Calculated properties

crystal, symmetry, case, theory, electronic heat capacity coefficient γ [mJ/(mol K²)]
Co4ZnSi3, R3, "-2.4% biaxial strain in the (0001) plane, other dimensions held", PBEsol+DMFT, 25.656
FeP2Ta6, P-62m, -, PBEsol+DMFT, 17.190
RuSn8, P-62m, -, PBEsol+DMFT, 13.869
IrMo2Si3, P4/mmm, biaxially strained by +2% in the (110) plane, PBEsol+DMFT, 10.458
CoGd6Te2, P-62m, "uniaxial ε_[0001] = -3%, ε_⊥ = 0", PBEsol+DMFT, 20.007
S2V, P63/mmc, same cell size and shape as NbS2, PBEsol+DMFT, 15.267
C2Cr3Mo3N10W6, Cm, -, PBEsol+DMFT, 35.90
MnRuSi2, P21, -, PBEsol+DMFT, 20.536